Simulation summary

BaAl2O4 (P63), (0001) surface / r2SCAN / surface energy σ 1.25 J m-2
TaReMnB2 (No. 127) / r2SCAN / cell volume per atom 10.8 Å3/atom
Li3Ce3PaS8 (No. 166) / r2SCAN / hole effective mass m_h* in the (001) plane 16 m0
Bi2OS2 (No. 129), (001) surface plane, S termination above Bi / r2SCAN+rVV10 / height of occupied surface states above the valence-band maximum (VBM) 0.18 eV / half the trace of the surface stress tensor (tensile positive) 0.3 N/m
BaMg2(PO4)2 (No. 148), electron transport / HSE06+SOC / absolute Seebeck coefficient S(T = 900 K) at doping level N = 1e+18 cm⁻³ -529 μV K⁻¹ / absolute Seebeck coefficient S(T = 900 K) at doping level N = 1e+19 cm⁻³ -333 μV K⁻¹ / absolute Seebeck coefficient S(T = 900 K) at doping level N = 1e+20 cm⁻³ -152 μV K⁻¹
FrU(PO4)2 (No. 164) / r2SCAN+U (remark: has imaginary modes; without LO-TO splitting) / highest optical phonon frequency at Γ 1265 cm^-1
MoN (molybdenum mononitride) (No. 194), (10-10) surface plane, N termination above 2 Mo / r2SCAN / surface energy σ 2.22 J m-2
SrZr7Ta8C16 (No. 2) / r2SCAN / ρ 10.02 g/cc / energy relative to competing phases 91 meV per atom / crystal binding energy relative to isolated atoms 7.84 eV atom⁻¹ / total density of states (TDOS) at E_F 0.25 per eV per atom
interface of β-(AlxGa1−x)2O3 (x = 0.75) with β-Ga2O3 on β-Al0.75Ga1.25O3(001) / a dielectric-dependent hybrid+SOC / CBO (second layer − the first layer) -1.352 eV / theoretical band gap E_g of the first layer 6.831 eV / theoretical band gap E_g of the second layer 5.210 eV
Tm2HgSe4 (No. 227) / r2SCAN+rVV10 / density of states effective mass for electrons 0.064 m0 / effective conduction band density of states (300 K) 4.1e+17 per cm³ / energy separation to the next conduction band 1.36 eV / hole eff. mass 0.76 m0 / hole density-of-states effective mass 1.9 m0 / effective DOS N_v (T = 300 K) 6.7e+19 per cm³
Rb5PSe4Cl2 (No. 38) / r2SCAN / r2SCAN E_g w/o SOC 2.21 eV
BiTaO4 (Pnc2) / r2SCAN shifted to the HSE06 gap+SOC / photon energy hν at the 1 per micron onset of direct absorption 4.05 eV / theoretical energy difference ΔE (absorption onset minus band gap) 0.08 eV / photon energy hν at the 10 per micron onset of direct absorption 4.24 eV / direct contribution to the absorption coefficient at 589 nm 0.00 per μm / ideal solar cell efficiency η (thickness L = 0.5 μm, direct absorption) 0.0 %
ZnSnAsP (No. 24) / HSE06+SOC / Seebeck coefficient S_a of the undoped material at 600 K -627 μV K⁻¹ / Seebeck coefficient S_a of the undoped material at 900 K -381 μV K⁻¹ / intrinsic Seebeck coefficient along the b axis at 600 K -621 μV K⁻¹ / intrinsic Seebeck coefficient along the b axis at 900 K -375 μV K⁻¹ / Seebeck coefficient along c at zero doping and T = 600 K -632 μV K⁻¹ / Seebeck coefficient along c at zero doping and T = 900 K -378 μV K⁻¹
Mg3Mn2O8 (No. 64), at 300 K / r2SCAN+U / cubic-to-harmonic force ratio in percent at classical thermal displacements 17 / 4ph percentage of the scattering rate of heat-carrying modes 4 / percentage of κ_lat carried by phonon coherences 7
BaGaN (No. 63) / r2SCAN (remark: metallic, and in good metals electrons carry most of the heat) / B/G 2.00 / P-wave velocity V_P 4.13 km s⁻¹ / transverse elastic wave velocity v_t 2.26 km s⁻¹ / mean sound speed 2.52 km s⁻¹ / Debye temp. 265 K / κ_ph,min 0.60 W/m·K
Sr2Pt (P-62m) / r2SCAN / DOS at E_F with SOC 0.19 per eV per atom
thenardite (Na2SO4) (Fddd) / r2SCAN / bulk modulus K 48 GPa [observed: bulk modulus 43.4 GPa (thenardite, single crystal, 298 K, adiabatic)]
La3C2 (No. 164) / r2SCAN+rVV10 / bulk modulus K 39 GPa
LiHoP4O12 (lithium holmium tetraphosphate) (No. 15), at 300 K / r2SCAN / cubic-to-harmonic force ratio in percent at classical thermal displacements 13 / 4ph percentage of the scattering rate of heat-carrying modes 13 / percentage of κ_lat carried by phonon coherences 12
LiTiF4 (No. 65) / r2SCAN+U / average on-site plus induced spin moment μ_s per Ti 1 μB
ScNi2Cu (I4/mmm) / r2SCAN / absorption cross section per unit volume of a small sphere in water from 400 to 700 nm 16 μm²/μm³ / absorption cross section per unit volume of a small sphere in water from 700 to 1350 nm 3.6 μm²/μm³
NbSb (No. 198) / r2SCAN / wavelength of the reflectance dip 420 nm / dip reflectivity R_dip 43 %
zincblende Si0.5Ge0.5 (No. 216), antimony atom occupying a silicon lattice site paired with a germanium-site vacancy, an ordered alloy / HSE06 (remark: Sb_Si–v_Ge(0) can rearrange into a lower defect; Sb_Si–v_Ge can rearrange into a lower defect; shallow levels aren't counted) / highest stable charge state 0 e
K2AuBr4 (No. 123), calcium atom occupying a potassium lattice site, 1 in 8 / WC / electronic density of states near the Fermi level (within about 0.4 eV) 0.277 states/eV per atom